Fe3Co3Zn2 in Amm2 by r²SCAN -> conventional cell volume (Z = 2) 188.5 Å³
Ca4FePtO8 in Cmmm by CHGNet 0.3.0 (machine-learned potential) -> conventional cell volume 361.8 Å³, number of formula units Z 2
CuTiS2 in Pmn21 by r2SCAN+rVV10 -> conventional cell volume (Z = 2) 128.7 Å³
BaTiSb2 in Cmcm by SCAN+rVV10 -> conventional cell volume 490.3 Å³, number of atoms in the cell 16